Simulation summary

* In3Se4 (R-3m, #166), (0001) facet: r2SCAN meta-GGA r2SCAN energy change on adsorption of H2O without dissociation -0.12 eV
* RhTa5 (Cmmm, #65), (001) facet: r2SCAN meta-GGA r2SCAN energy change on adsorption of H2O without dissociation -1.10 eV